| formula | symmetry | theory | result |
|---|---|---|---|
| monoclinic Cs3 Cu2 La1 Te4 | No. 12 | r²SCAN+rVV10 | unit-cell volume (Z = 2) 763.8 Å³ |
| Cd2Mg2STe3 | P3m1 | r²SCAN+SOC | cell volume V 253.4 Å³; number of atoms in the cell 8 |